Simulation summary

Compound & Space group & Method & Result \\
\hline
La$_{5}$Ir$_{2}$In & I4/mcm, no. 140 & r2SCAN & E_above_hull 0.0 meV per atom; cohesive energy (E$_{coh}$) 5.22 eV atom⁻¹; density of states at the Fermi energy 0.94 per eV per atom; Sommerfeld constant without mass enhancement 17.76 mJ/(mol K²); volumetric mass density 8.36 g/cm³; E$_{form}$ (SOC) -0.679 eV atom⁻¹ \\
VCoIr$_{6}$ & P4/mmm, no. 123 & r2SCAN & E_above_hull 30 meV per atom; cohesive energy (E$_{coh}$) 6.77 eV atom⁻¹; density of states at the Fermi energy 0.78 per eV per atom; Sommerfeld constant without mass enhancement 14.72 mJ/(mol K²); volumetric mass density 19.14 g/cm³; E$_{form}$ (SOC) -0.249 eV atom⁻¹ \\
Y$_{6}$CuSe$_{3}$S$_{2}$ & C2/m, no. 12 & r2SCAN & E_above_hull 0.0 meV per atom; cohesive energy (E$_{coh}$) 5.35 eV atom⁻¹; density of states at the Fermi energy 0.35 per eV per atom; Sommerfeld constant without mass enhancement 9.8 mJ/(mol K²); volumetric mass density 5.39 g/cm³ \\
SrPd3Rh4O12 & Im-3 & r2SCAN & E_above_hull 50 meV per atom; cohesive energy (E$_{coh}$) 4.54 eV atom⁻¹; density of states at the Fermi energy 0.56 per eV per atom; Sommerfeld constant without mass enhancement 26.6 mJ/(mol K²); volumetric mass density 7.79 g/cm³ \\
Ti$_{3}$Nb$_{2}$Mn & P2$_{1}$/m, no. 11 & r2SCAN & E_above_hull 28 meV per atom; cohesive energy (E$_{coh}$) 5.04 eV atom⁻¹; density of states at the Fermi energy 1.08 per eV per atom; Sommerfeld constant without mass enhancement 15.30 mJ/(mol K²); volumetric mass density 6.31 g/cm³ \\
Pd$_{6}$Zn$_{2}$As & P4$_{2}$/mnm, no. 136 & r2SCAN & E_above_hull 67 meV per atom; cohesive energy (E$_{coh}$) 3.78 eV atom⁻¹; density of states at the Fermi energy 0.38 per eV per atom; Sommerfeld constant without mass enhancement 8.01 mJ/(mol K²); volumetric mass density 10.67 g/cm³ \\
Ag$_{3}$GeO$_{4}$ & P$\bar{4}$3n, no. 218 & r2SCAN & E_above_hull 21 meV per atom; cohesive energy (E$_{coh}$) 3.74 eV atom⁻¹; density of states at the Fermi energy 0.34 per eV per atom; Sommerfeld constant without mass enhancement 6.40 mJ/(mol K²); volumetric mass density 6.98 g/cm³ \\
Ba$_{2}$Ga$_{2}$Sn & C2/m, no. 12 & r2SCAN & E_above_hull 103 meV per atom; cohesive energy (E$_{coh}$) 3.19 eV atom⁻¹; density of states at the Fermi energy 0.41 per eV per atom; Sommerfeld constant without mass enhancement 4.85 mJ/(mol K²); volumetric mass density 5.27 g/cm³; E$_{form}$ (SOC) -0.589 eV atom⁻¹ \\